First-principles data

Calculations on ZnBeTe<sub>2</sub> (No. 31) with r2SCAN+rVV10 yield a vibrational free energy (50 K) of 37 meV/atom, a vibrational free energy (100 K) of 32 meV/atom, a vibrational free energy (200 K) of 12 meV/atom, a vibrational free energy (298 K) of -17 meV/atom, a vibrational free energy (600 K) of -150 meV/atom and a vibrational free energy (1000 K) of -385 meV/atom.
Calculations on LaInS<sub>3</sub> (No. 11) with r2SCAN+rVV10 yield a vibrational free energy (50 K) of 32 meV/atom, a vibrational free energy (100 K) of 28 meV/atom, a vibrational free energy (200 K) of 8 meV/atom, a vibrational free energy (298 K) of -23 meV/atom, a vibrational free energy (600 K) of -159 meV/atom and a vibrational free energy (1000 K) of -399 meV/atom.
Calculations on C18H14CuN8 (P-1) with r2SCAN+rVV10 yield a vibrational free energy (50 K) of 195 meV/atom, a vibrational free energy (100 K) of 194 meV/atom, a vibrational free energy (200 K) of 186 meV/atom, a vibrational free energy (298 K) of 176 meV/atom, a vibrational free energy (600 K) of 121 meV/atom and a vibrational free energy (1000 K) of 10 meV/atom.
With r2SCAN+rVV10, we obtain for monoclinic NdK₃As₂S₈ (C2/c) a vibrational free energy (50 K) of 34 meV/atom, a vibrational free energy (100 K) of 29 meV/atom, a vibrational free energy (200 K) of 8 meV/atom, a vibrational free energy (298 K) of -22 meV/atom, a vibrational free energy (600 K) of -159 meV/atom and a vibrational free energy (1000 K) of -400 meV/atom.
With r2SCAN+U, we obtain for MnCr(PO<sub>4</sub>)<sub>2</sub> (No. 11) a vibrational free energy (50 K) of 94 meV/atom, a vibrational free energy (100 K) of 93 meV/atom, a vibrational free energy (200 K) of 88 meV/atom, a vibrational free energy (298 K) of 76 meV/atom, a vibrational free energy (600 K) of 10 meV/atom and a vibrational free energy (1000 K) of -129 meV/atom.
With r²SCAN, we obtain for DySnGe (Cmcm) a vibrational free energy (50 K) of 21 meV/atom, a vibrational free energy (100 K) of 15 meV/atom, a vibrational free energy (200 K) of -11 meV/atom, a vibrational free energy (298 K) of -48 meV/atom, a vibrational free energy (600 K) of -207 meV/atom and a vibrational free energy (1000 K) of -477 meV/atom.
With r²SCAN, we obtain for Gd<sub>2</sub>ZnTiO<sub>6</sub> (No. 14) a vibrational free energy (50 K) of 59 meV/atom, a vibrational free energy (100 K) of 57 meV/atom, a vibrational free energy (200 K) of 47 meV/atom, a vibrational free energy (298 K) of 28 meV/atom, a vibrational free energy (600 K) of -65 meV/atom and a vibrational free energy (1000 K) of -246 meV/atom.
With r2SCAN+U, we obtain for MgNiPdF<sub>6</sub> (No. 102) a vibrational free energy (50 K) of 52 meV/atom, a vibrational free energy (100 K) of 51 meV/atom, a vibrational free energy (200 K) of 40 meV/atom, a vibrational free energy (298 K) of 21 meV/atom, a vibrational free energy (600 K) of -77 meV/atom and a vibrational free energy (1000 K) of -264 meV/atom.
Calculations on bixbyite-type ferric oxide with r2SCAN+U yield a vibrational free energy (50 K) of 67 meV/atom, a vibrational free energy (100 K) of 66 meV/atom, a vibrational free energy (200 K) of 59 meV/atom, a vibrational free energy (298 K) of 45 meV/atom, a vibrational free energy (600 K) of -35 meV/atom and a vibrational free energy (1000 K) of -196 meV/atom.
Calculations on BaCuTiS<sub>3</sub> (No. 63) with r²SCAN yield a vibrational free energy (50 K) of 34 meV/atom, a vibrational free energy (100 K) of 31 meV/atom, a vibrational free energy (200 K) of 13 meV/atom, a vibrational free energy (298 K) of -14 meV/atom, a vibrational free energy (600 K) of -142 meV/atom and a vibrational free energy (1000 K) of -371 meV/atom.
Calculations on Co<sub>3</sub>CuN (No. 221) with r²SCAN yield a vibrational free energy (50 K) of 53 meV/atom, a vibrational free energy (100 K) of 51 meV/atom, a vibrational free energy (200 K) of 38 meV/atom, a vibrational free energy (298 K) of 17 meV/atom, a vibrational free energy (600 K) of -88 meV/atom and a vibrational free energy (1000 K) of -283 meV/atom.
With r²SCAN, we obtain for WRu3 (Pmmn) a vibrational free energy (50 K) of 32 meV/atom, a vibrational free energy (100 K) of 29 meV/atom, a vibrational free energy (200 K) of 12 meV/atom, a vibrational free energy (298 K) of -16 meV/atom, a vibrational free energy (600 K) of -143 meV/atom and a vibrational free energy (1000 K) of -372 meV/atom.
Calculations on Ba2CrTaO6 (P63/mmc) with r2SCAN+U yield a vibrational free energy (50 K) of 60 meV/atom, a vibrational free energy (100 K) of 58 meV/atom, a vibrational free energy (200 K) of 47 meV/atom, a vibrational free energy (298 K) of 28 meV/atom, a vibrational free energy (600 K) of -67 meV/atom and a vibrational free energy (1000 K) of -249 meV/atom.
With r2SCAN+U+rVV10, we obtain for Hg3VS2F6 (C2/m) a vibrational free energy (50 K) of 43 meV/atom, a vibrational free energy (100 K) of 38 meV/atom, a vibrational free energy (200 K) of 19 meV/atom, a vibrational free energy (298 K) of -9 meV/atom, a vibrational free energy (600 K) of -136 meV/atom and a vibrational free energy (1000 K) of -362 meV/atom.
Calculations on Zn<sub>2</sub>VO<sub>3</sub>(PO<sub>4</sub>) (No. 8) with r²SCAN yield a vibrational free energy (50 K) of 79 meV/atom, a vibrational free energy (100 K) of 77 meV/atom, a vibrational free energy (200 K) of 68 meV/atom, a vibrational free energy (298 K) of 51 meV/atom, a vibrational free energy (600 K) of -33 meV/atom and a vibrational free energy (1000 K) of -197 meV/atom.
With r²SCAN, we obtain for HfZrN<sub>2</sub> (No. 194) a vibrational free energy (50 K) of 65 meV/atom, a vibrational free energy (100 K) of 64 meV/atom, a vibrational free energy (200 K) of 56 meV/atom, a vibrational free energy (298 K) of 40 meV/atom, a vibrational free energy (600 K) of -45 meV/atom and a vibrational free energy (1000 K) of -214 meV/atom.